DFT results

Na2PdPtCuAg (Cm), (001) surface by r2SCAN (remark: on the second side of (001), with the saddle 0.19 eV below the gas) -> ΔE‡_diss from H$_2$O(g) (r²SCAN) 0.00 eV
Nb$_4$MoC$_5$(310) slab (I4/m, No. 87) by r2SCAN (remark: on (310), with the saddle 0.19 eV below the gas) -> ΔE‡_diss from H$_2$O(g) (r²SCAN) 0.00 eV
Zn2GaO2N (Cmc21), (010) surface by r2SCAN (remark: on (010), with the saddle 1.08 eV below the gas) -> ΔE‡_diss from H$_2$O(g) (r²SCAN) 0.00 eV